Compound	Symmetry	Case	Method	Remark	Result
cubic BiIrZr	#216	p-type carriers	HSE06 + SOC	-	peak relaxation-time-normalized power factor at 300 K 8.3 ×10¹⁰ W/(m K² s); peak relaxation-time-normalized power factor at 600 K 31 ×10¹⁰ W/(m K² s); peak relaxation-time-normalized power factor at 900 K 60 ×10¹⁰ W/(m K² s)
tolovkite (IrSbS)	#198	conduction electrons	r²SCAN + SOC	-	peak relaxation-time-normalized power factor at 300 K 25 ×10¹⁰ W/(m K² s); peak relaxation-time-normalized power factor at 600 K 60 ×10¹⁰ W/(m K² s); peak relaxation-time-normalized power factor at 900 K 80 ×10¹⁰ W/(m K² s)
monoclinic Ga2ZnSe2S2	#5	p-type carriers	r²SCAN + SOC	-	peak thermoelectric power factor per relaxation time at 300 K for a thermopower magnitude of 100 μV/K or more 12 ×10¹⁰ W/(m K² s)
monoclinic Sn5CaSe6	#12	conduction electrons	HSE06 + SOC	-	peak relaxation-time-normalized power factor at 300 K 7.6 ×10¹⁰ W/(m K² s); peak relaxation-time-normalized power factor at 600 K 24 ×10¹⁰ W/(m K² s); peak relaxation-time-normalized power factor at 900 K 43 ×10¹⁰ W/(m K² s)
monoclinic V3InO9	#15	conduction electrons	HSE06 + SOC	-	peak relaxation-time-normalized power factor at 300 K 7.4 ×10¹⁰ W/(m K² s); peak relaxation-time-normalized power factor at 600 K 9.0 ×10¹⁰ W/(m K² s); peak relaxation-time-normalized power factor at 900 K 9.3 ×10¹⁰ W/(m K² s)
wurtzite-stannite HgCu2GeS4	-	p-type carriers	r²SCAN + SOC	The undoped crystal's own electrons and holes change the coefficient by 10 μV/K or more up to 10¹⁹ per cm³ at 600 K and up to 10²⁰ at 900 K, and the second set's often at heavier doping and lower temperature too. Those values, of which some even have their sign reversed, hang on the gap, and on giving electrons and holes the same relaxation time. r2SCAN usually makes a gap too narrow. HSE06 gives these bands a gap of 1.18 eV	peak thermoelectric power factor per relaxation time at 300 K for a thermopower magnitude of 100 μV/K or more 9.9 ×10¹⁰ W/(m K² s)
rhombohedral CeLi8O6	#148	p-type carriers	HSE06 + SOC	-	peak relaxation-time-normalized power factor at 300 K 22 ×10¹⁰ W/(m K² s); peak relaxation-time-normalized power factor at 600 K 24 ×10¹⁰ W/(m K² s); peak relaxation-time-normalized power factor at 900 K 22 ×10¹⁰ W/(m K² s)
orthorhombic HgMg2S3	#43	p-type carriers	r²SCAN + SOC	-	peak relaxation-time-normalized power factor at 300 K 11 ×10¹⁰ W/(m K² s); peak relaxation-time-normalized power factor at 600 K 24 ×10¹⁰ W/(m K² s); peak relaxation-time-normalized power factor at 900 K 29 ×10¹⁰ W/(m K² s)
orthorhombic BeZnS2	#26	conduction electrons	r²SCAN + SOC	-	peak relaxation-time-normalized power factor at 300 K 13 ×10¹⁰ W/(m K² s); peak relaxation-time-normalized power factor at 600 K 44 ×10¹⁰ W/(m K² s); peak relaxation-time-normalized power factor at 900 K 86 ×10¹⁰ W/(m K² s)
ScInSe2	R3m	holes	r²SCAN + SOC	The undoped crystal's own electrons and holes change the coefficient by 10 μV/K or more up to 10¹⁹ per cm³ at 300 K, up to 10¹⁹ at 600 K and up to 10²⁰ at 900 K, and the second set's often at heavier doping and lower temperature too. Those values, of which some even have their sign reversed, hang on the gap, and on giving electrons and holes the same relaxation time. r2SCAN usually makes a gap too narrow. HSE06 gives these bands a gap of 0.36 eV	peak relaxation-time-normalized power factor at 300 K 2.4 ×10¹⁰ W/(m K² s); peak relaxation-time-normalized power factor at 600 K 5.8 ×10¹⁰ W/(m K² s); peak relaxation-time-normalized power factor at 900 K 9.8 ×10¹⁰ W/(m K² s)
MgY2Se4 spinel	-	conduction electrons	r²SCAN + SOC	-	peak thermoelectric power factor per relaxation time at 600 K for a thermopower magnitude of 100 μV/K or more 6.8 ×10¹⁰ W/(m K² s); peak thermoelectric power factor per relaxation time at 900 K for a thermopower magnitude of 100 μV/K or more 15 ×10¹⁰ W/(m K² s)
SrCu4As2	R-3m	electrons	HSE06 + SOC	-	peak relaxation-time-normalized power factor at 300 K 2.4 ×10¹⁰ W/(m K² s); peak relaxation-time-normalized power factor at 600 K 6.3 ×10¹⁰ W/(m K² s); peak relaxation-time-normalized power factor at 900 K 11 ×10¹⁰ W/(m K² s)
monoclinic HgCu2GeSeS3	#8	p-type carriers	HSE06 + SOC	-	peak thermoelectric power factor per relaxation time at 300 K for a thermopower magnitude of 100 μV/K or more 13 ×10¹⁰ W/(m K² s)
monoclinic SnPtCa2O6	#14	p-type carriers	r²SCAN + SOC	-	peak relaxation-time-normalized power factor at 300 K 6.4 ×10¹⁰ W/(m K² s); peak relaxation-time-normalized power factor at 600 K 14 ×10¹⁰ W/(m K² s); peak relaxation-time-normalized power factor at 900 K 16 ×10¹⁰ W/(m K² s)
tetragonal SnMgAg2Se4	#82	p-type carriers	HSE06 + SOC	-	peak relaxation-time-normalized power factor at 300 K 7.9 ×10¹⁰ W/(m K² s); peak relaxation-time-normalized power factor at 600 K 24 ×10¹⁰ W/(m K² s); peak relaxation-time-normalized power factor at 900 K 40 ×10¹⁰ W/(m K² s)
CaTi4(PO4)6	R-3	electrons	r²SCAN + SOC	The electrons are so heavy that they may hop rather than move in bands, which the calculation assumes	peak relaxation-time-normalized power factor at 300 K 3.1 ×10¹⁰ W/(m K² s); peak relaxation-time-normalized power factor at 600 K 3.1 ×10¹⁰ W/(m K² s); peak relaxation-time-normalized power factor at 900 K 3.1 ×10¹⁰ W/(m K² s)